Calculated properties

* lanthanum chromium oxide (LaCrO3) in #62, spins alternating (001) planes: r2SCAN+rVV10 (remark: doubtful: it includes the strain energy of another functional's geometry) energy relative to the ferromagnetic start -69.31 meV per Cr atom